DFT results

InGaAsSb in I-4m2, tetragonal; DFT-r2SCAN; cell volume: 919.8 Å³; number of formula units Z: 8
BaSrInO3Cl in P4/nmm, tetragonal; r2SCAN+rVV10; volume of the unit cell (14 atoms): 250.5 Å³
Na3IF2 in P-3m1, trigonal; DFT-PBEsol; volume of the conventional unit cell (Z = 1): 111.3 Å³
Ge2Ga2Se5 in P-3m1, trigonal; rev-vdW-DF2; conventional cell volume (Z = 1): 199.9 Å³
NiAl2O4 in P4122; DFT-PBEsol; volume of the unit cell: 258.7 Å³; number of atoms in the cell: 28
Be2GeS4 in I-42m, tetragonal; DFT-r2SCAN; unit cell volume: 246.3 Å³; number of atoms in the cell: 14
W2AlB2 in P4/mbm, tetragonal; DFT-r2SCAN; unit cell volume: 108.4 Å³; number of formula units Z: 2; volume per atom: 10.84 Å³
TiW4 in C2/m, monoclinic; DFT-PBEsol; unit cell volume: 156.1 Å³; number of atoms in the cell: 10